Simulation summary

[GGA-PBEsol] Ir₅W in #65: lowest zone-center optical phonon frequency (negative if imaginary) = 106.2 1/cm
[PET-OMat-S (machine-learned potential)] AuBi₂Ni in #164, at the lattice parameters of NiAuSn₂: lowest zone-center optical phonon frequency (negative if imaginary) = 103.2 1/cm